NbRu2Fe (No. 123) by PBEsol (remark: other calculations of this phase find no net moment) => total spin moment per formula unit 4.10 μB
Li3(NO2)(NO3)2 (No. 1) by r2SCAN+D4 => net moment 0.00 μB/formula unit
MgMn2O3 (C2/m) by optB88-vdW => net moment 0.00 μB per formula unit
BiSbCl8 (No. 62) by rev-vdW-DF2 => net moment 0.00 μB per formula unit
CaLuNiH5 (No. 107) by r²SCAN => total magnetic moment 0.00 μB/formula unit
Y2MnSbO7 (Imma) by r2SCAN+U => net magnetic moment 4.00 μB per formula unit
Fe2Co2NiPt3 (No. 69) by PBEsol (remark: another spin order may be lower) => net moment 11.04 μB per formula unit
Mn2FeRu5 (No. 38) by r²SCAN => magnetic moment 1.05 μB/formula unit
Co6NiPd (C2/m) by r²SCAN => net magnetic moment per formula unit 12.35 μB
InAsO4 (No. 62) by r²SCAN => magnetic moment 0.00 μB/formula unit
Zn2GaPN4 (No. 82) by r2SCAN+rVV10 => net moment 0.00 μB per formula unit
MgNb3O6 (No. 182) by r²SCAN => magnetic moment 0.00 μB per formula unit
Sr2RuTaO6 (No. 14) by r²SCAN => net moment 1.0 μB/formula unit
Pb2MnO6 (P312) by r2SCAN+U => total spin moment 0.00 μB/formula unit
FeCoPt3Ni4 (No. 8) by r²SCAN (remark: another spin order may be lower) => net moment 9.25 μB per formula unit
ScSbFe2O6 (No. 146) by optB86b-vdW (remark: not the ground state) => magnetic moment 8.0 μB per formula unit
inverse Heusler Mn2NiSn by r²SCAN => net magnetic moment 0.31 μB per formula unit
Cs2AuTl2In4 (No. 139) by PBEsol => total magnetic moment per formula unit 0.00 μB
Np2O2BrCl (No. 99) by r2SCAN+U => net moment 8.00 μB per formula unit
Mn4ZnGaC2 (P-6m2) by BEEF-vdW (remark: other calculations of this phase find no net moment) => magnetic moment per formula unit 8.29 μB
Li5Ni4GaTi2O12 (No. 5) by r²SCAN => net magnetic moment per formula unit 0.00 μB
Ca3AgHg2Pb3 (No. 187) by r²SCAN => total magnetic moment 0.00 μB per formula unit
ScNbGa (No. 139) by PBE => magnetic moment per formula unit 0.00 μB
RbB3O5 (C2/c) by r2SCAN+rVV10 => magnetic moment 0.00 μB/formula unit
RuCuCo (No. 156) by PBE => net magnetic moment 0.00 μB/formula unit
Y6MnBi2 (P-62m) by r²SCAN => magnetic moment per formula unit 1.34 μB
Ru2PtNi9 (No. 123) by WC (remark: another spin order may be lower) => net moment 6.64 μB per formula unit
La2FeRhTe6 (No. 31) by r2SCAN+rVV10 => magnetic moment 3.21 μB/formula unit
BaCu4VO(PO4)4 (No. 90) by r2SCAN+U => magnetic moment 0.00 μB/formula unit
CuGa2O3(OH) (No. 14) by r2SCAN+D4 => net moment 0.00 μB/formula unit
D03-ordered Fe3Al by MS-B86bl => magnetic moment 6.64 μB per formula unit
Sc4BN5 (No. 29) by r²SCAN => net moment 0.00 μB per formula unit